First-principles data

| Formula | Space group | Theory | Superconducting temperature by anisotropic Eliashberg theory in r2SCAN [K] |
|---|---|---|---|
| Au3PdSb4 | P-3m1 | anisotropic Eliashberg theory in r2SCAN | 1.2 |